1. Rb$_6$Ag$_3$Cr$_3$Se$_2$Cl$_{16}$ (P1), far configuration: PET-OMat-S (machine-learned potential) pairwise interaction energy ΔE$_{int}$ (positive = repulsive) -0.079 eV
2. Sr$_2$CaYS$_4$ (P2/m): DFT (r2SCAN) average volume per atom 24.4 Å³/atom
3. HfCrAs (P$\bar{6}$2m): DFT (r2SCAN) magnitude of m$_s$(Hf) with SOC 0.22 μ_B, magnitude of m$_s$(Cr) with SOC 2.70 μ_B, total spin mag. moment incl. SO coupling 2.51 μB per formula unit
4. Sn$_7$Se$_5$Te$_2$ (R$\bar{3}$m), +2.25% shear, axes [11$\bar{2}$0] and [0001]: DFT-PBEsol lowest zone-center optical phonon frequency (negative if imaginary) 13.65 1/cm
5. ordered TiNi$_2$Ga$_{0.5}$Al$_{0.5}$ (P4/mmm): DFT (r2SCAN) Ti 3d contribution to N(E$_F$) in states per eV per Ti atom 1.16, Ni 3d contribution to N(E$_F$) in states per eV per Ni atom 0.79, Ga 4s contribution to N(E$_F$) in states per eV per Ga atom 0.025, Ga 4p contribution to N(E$_F$) in states per eV per Ga atom 0.34, Al 3p contribution to N(E$_F$) in states per eV per Al atom 0.35
6. Pu2O(PO4)2 (Cmce): DFT (r2SCAN) saturation magnetization 0.47 T
7. Pd$_7$Cu$_2$ (C2/m): DFT (r2SCAN) elastic constant C$_{44}$ 84.3 GPa, elastic constant C$_{55}$ 78.3 GPa, elastic constant C$_{66}$ 84.0 GPa, elastic constant C$_{15}$ -1.4 GPa, elastic constant C$_{25}$ 3.6 GPa, elastic constant C$_{35}$ 0.6 GPa
8. LaSbTe (Pnma): r2SCAN+rVV10 worst-axis ρ$_{0λ}$ 894 ×10⁻¹⁶ Ω m²
9. CaMg2BiN (P4/mmm): DFT (r2SCAN) closest Mg–N contact distance 2.22 Å, closest Ca–N contact distance 2.43 Å, closest Ca–Bi contact distance 3.14 Å
10. Cu3NbSe2S2 (Cmm2), Ti on Nb's site, in the growth that favours it most: r2SCAN with HSE06 band edges formation energy (charge 0, Fermi level at VBM) 0.65 eV, formation energy (charge -1, Fermi level at VBM) 0.88 eV
11. AgScSeS (R3m): DFT (r2SCAN) average volume per atom 22.4 Å³/atom
12. Sr3CaS4 (Pm-3m): DFT-PBEsol lowest zone-center optical phonon frequency (negative if imaginary) 85.27 1/cm, mean electronic dielectric constant ε$_∞$ 4.940, isotropically averaged refractive index n(λ → ∞) 2.223, birefringence (n$_e$ − n$_o$) 0.000
13. Sc$_2$GaC MAX phase: DFT (r2SCAN) mean Bader charge on scandium atoms 1.65 e, mean Bader charge on gallium atoms -1.08 e, mean Bader charge on carbon atoms -2.21 e
14. SrS4 (P2/m): DFT (r2SCAN) calculated bandgap energy 0.00 eV
15. MnHf$_3$Te$_8$ (R$\bar{3}$m): r2SCAN+rVV10 unscreened plasma frequency 2.38 eV, Fermi-surface rms average of v$_F$ 4.66 ×10⁵ m/s, figure of merit ρ$_{0λ}$ 43.5 ×10⁻¹⁶ Ω m², plasma frequency along the direction where it is lowest 1.33 eV, maximum Drude plasma frequency 2.76 eV, ρ × λ (best axis) 33.7 ×10⁻¹⁶ Ω m²
16. Nb$_2$CN (Imm2): hybrid DFT (HSE06) calculated bandgap energy 0.00 eV
17. CuFeO$_3$ (R$\bar{3}$): r2SCAN+U B/G 2.27, longitudinal sound velocity 7.63 km s⁻¹, transverse speed of sound 4.02 km s⁻¹, mean sound velocity v$_m$ 4.49 km s⁻¹, T$_D$ 626 K, κ$_L$,min 1.9 W/m-K
18. AgZrCl6 (C2/m): r2SCAN+rVV10 formation energy -1.54 eV per atom
19. U2IrC2 (I4/mmm): DFT (r2SCAN) shear modulus 60.3 GPa, modulus of elasticity in tension 163 GPa, lateral contraction ratio ν 0.35, mass density 15 g cm⁻³, bulk modulus B 178 GPa, universal anisotropy index A^U 1.6
20. Mn$_5$Ga$_3$ (P4/mmm): DFT (r2SCAN) mean energy for a set of vacant lattice sites 1.16 eV
21. BaCdSbI (R$\bar{3}$m): r2SCAN+rVV10 effective hole mass parallel to the ab plane 0.54 m_0, c-axis hole mass m$_h$,c 44 m_0
22. LaPu$_2$N$_4$ (Cmc2$_1$): r2SCAN shifted to the HSE06 gap calculated absorption onset relative to the band gap 0.18 eV, direct-transition absorption onset at α = 10 × 10⁴ cm⁻¹ 1.47 eV, α at 589 nm (direct transitions only) 26 per μm, η$_{max}$ of an ideal 0.5 μm thick solar cell (direct transitions only) 26.3 %
23. PbCrO$_4$ (P2$_1$/c), (1 1 0) surface, without spin polarization: r2SCAN+rVV10 surface energy γ 0.40 J/m²
24. Y2BiTaO7 (C2221): DFT-PBEsol formation energy -2.95 eV per atom
25. YScCu (I4mm), on the lattice of YScAg: AM05 calculated bandgap energy 0.00 eV
26. Ca$_5$Si$_2$N$_6$ (C2/c): DFT (r2SCAN) shear modulus 52 GPa, modulus of elasticity in tension 135 GPa
27. Sr$_2$YAlTe$_5$ (Cmc2$_1$): r2SCAN+rVV10 shifted to the HSE06 gap static index of refraction (electronic only) 2.66, optical dielectric constant 7.06, refractive index at 589 nm 2.98, static electronic birefringence 0.058, Δn(589 nm) 0.171, direct-transition absorption onset at α = 1 × 10⁴ cm⁻¹ 2.09 eV
28. Cu$_2$CdGeTe$_2$Se$_2$ (C2): r2SCAN+SOC (remark: The undoped crystal's own electrons and holes change the coefficient by 10 μV/K or more up to 10¹⁸ per cm³ at 300 K, up to 10¹⁹ at 600 K and up to 10²⁰ at 900 K, and the second set's often at heavier doping and lower temperature too. Those values, of which some even have their sign reversed, hang on the gap, and on giving electrons and holes the same relaxation time. r2SCAN usually makes a gap too narrow. HSE06 gives these bands a gap of 0.69 eV) intrinsic carrier concentration n$_i$ at room temperature 1.3e+17 per cm³, intrinsic carrier concentration n$_i$ at T = 600 K 2.5e+18 per cm³, intrinsic carrier concentration n$_i$ at T = 900 K 1.2e+19 per cm³
29. Mn$_2$VO$_5$ (C2/c): DFT (r2SCAN) net spin moment 0.00 Bohr magnetons per atom
30. TiVAl (C2/m): DFT (r2SCAN) K$_0$ 120 GPa
31. FrIn(SeO$_4$)$_2$ (P$\bar{3}$): DFT (r2SCAN) 2p-projected electron count per O site in the occupied bands 4.9, band center ε_2p − E$_{VBM}$ of occupied O states -1.91 eV
32. Sc$_2$CO (Pmmn): DFT (r2SCAN) average volume per atom 12.0 Å³/atom